Calculated properties

| compound | symmetry | theory | result |
|---|---|---|---|
| Sr4Cu3Al | Pmm2 | DFT-r2SCAN | number of electrons in occupied 3d states per Cu atom 9.9; occupied Cu 3d band center relative to the Fermi level -2.94 eV; number of electrons in occupied 3p states per Al atom 3.1; occupied Al 3p band center relative to the Fermi level -1.55 eV |
| K3Sr3GaSb4 | P63mc, No. 186 | r²SCAN+rVV10 | number of electrons in occupied 3p states per K atom 6.0; centre of gravity of the occupied K 3p states with respect to the top of the valence band -14.79 eV; number of electrons in occupied 4s states per Ga atom 1.1; centre of gravity of the occupied Ga 4s states with respect to the top of the valence band -6.80 eV; number of electrons in occupied 4p states per Ga atom 2.2; number of electrons in occupied 5s states per Sb atom 1.7 |
| Mg2Pt2Ga3 | C2/m, No. 12 | DFT-r2SCAN | width of the hyperbolic region 0.00 eV; average imaginary part of the interband relative permittivity (800–2500 nm) 27 |
| Mg4PdAu5 | C2/m, No. 12 | DFT-r2SCAN | average QTAIM atomic volume of Mg 5.6 Å³; average QTAIM atomic volume of Pd 21.8 Å³; average QTAIM atomic volume of Au 25.3 Å³ |
| KPt2Se3 | R-3m | r²SCAN+rVV10 | V/N 25 Å^3/atom |
| Ta2Au(1 0 0) slab | P42/mnm, No. 136 | DFT-r2SCAN | E_vac − E_F 4.7 eV |
| tetragonal spinel ZnV2O4 | - | DFT-r2SCAN | net magnetic moment μ 0.0 μB/atom |
| TiTaMo2 | Pmmm, No. 47 | EAM (force field) | wavenumber of the lowest-lying optical phonon at the Brillouin zone centre (negative if imaginary) 112.8 1/cm |